Simulation summary

Within DFT (r2SCAN), FeCo₄ (space group #166) is found to have a cell volume (hexagonal axes) of 167.2 Å³, a number of formula units Z of 3 and a volume per atom of 11.15 Å³.